Simulation summary

Within DFT (r2SCAN), AgAuMg (space group Imm2) is found to have an Ag 4d PDOS at EF (states/eV/Ag atom) of 0.032 and an Au 5d PDOS at EF (states/eV/Au atom) of 0.049.
Al₃S₂ (space group R3̄m) was studied in MACE-MPA-0 (machine-learned potential), where its heat of formation equals -0.41 eV atom⁻¹.